DFT results

compound, space group, system, functional, electronic specific heat coefficient C_el/T [mJ/(mol K²)]
AuNiSn4, I-4m2, -, PBEsol+DMFT, 7.758
ScCoZn, Imma, -2% biaxial strain in the (100) plane, PBEsol+DMFT, 5.781
RuInO4, -, "thin film exposing the (001) face, about 8 Å thick (on the ordered crystal's own axes), with Se for the outermost O", PBEsol+DMFT, 14.976
Hf2MoIn, P4/mmm, -, PBEsol+DMFT, 5.580
HfMo2Si2C5, P3m1, -, PBEsol+DMFT, 4.23
Ti3Ru, Cmcm, -, PBEsol+DMFT, 10.208
HfVFeNi, P4mm, -, PBEsol+DMFT, 10.796
AgFeSnSe4, Imma, -, PBEsol+DMFT, 31.668
TaMn2In, P4/mmm, -, PBEsol+DMFT, 55.28
Mn3Cr5Fe3Si5, R3m, -, PBEsol+DMFT, 123.01
Zr3PdAl3Ge2, P-62m, -, PBEsol+DMFT, 20.790
Zr2WTiTe8, C2/m, -, PBEsol+DMFT, 20.05
AuPdAgIn, Pmmm, -, PBEsol+DMFT, 3.336
La2NiS, Cmcm, -, PBEsol+DMFT, 7.108
Ti6In2N, Fm-3m, -, PBEsol+DMFT, 51.327
HfRhSn, Pnma, -, PBEsol+DMFT, 4.989